Computed values

(331) Cd<sub>4</sub>OS<sub>3</sub> surface (P-43m) / r2SCAN (remark: may be polar) / surface energy per unit area: 0.6 J m-2
YPt<sub>8</sub> (I4/mmm) / r2SCAN / C11: 340 GPa / C12: 147 GPa / C13: 192 GPa / C33: 300 GPa / C44: 97.4 GPa / C66: 52.2 GPa
La<sub>3</sub>PdGa<sub>5</sub>O<sub>14</sub> (P321), electron carriers / HSE06 + SOC (remark: The electrons are so heavy that they may hop rather than move in bands, which the calculation assumes) / max. power factor/τ (T = 300 K): 9.9 ×10¹⁰ W/(m K² s) / max. power factor/τ (T = 600 K): 12 ×10¹⁰ W/(m K² s) / max. power factor/τ (T = 900 K): 13 ×10¹⁰ W/(m K² s)
SrLaFeTiO<sub>6</sub> (F-43m) / HSE06 / calculated smallest valence-to-conduction band separation at the same k-point: 3.46 eV
NiRhCu4 (P4/mmm) / r2SCAN / formation energy per atom: 0.1 eV atom⁻¹
SrAl<sub>2</sub>(P<sub>2</sub>O<sub>7</sub>)<sub>2</sub> (P-1) / r2SCAN / phonon free energy F<sub>ph</sub>(50 K): 100 meV per atom / phonon free energy F<sub>ph</sub>(100 K): 99 meV per atom / phonon free energy F<sub>ph</sub>(200 K): 93 meV per atom / phonon free energy F<sub>ph</sub>(298 K): 81 meV per atom / phonon free energy F<sub>ph</sub>(600 K): 16 meV per atom / phonon free energy F<sub>ph</sub>(1000 K): -121 meV per atom
YRuGe (Pnma) / r2SCAN / mean interband ε″ (800–2500 nm): 27
BaPt<sub>2</sub>GaGe (I4mm) / r2SCAN / DOS at E<sub>F</sub>: 0.46 per eV per atom